Calculated properties

Formula; Space group; Method; Remark; Theoretical band gap [eV]
Rb2PmUTe4; P2/m; r²SCAN+rVV10; 4f levels left out; 0.29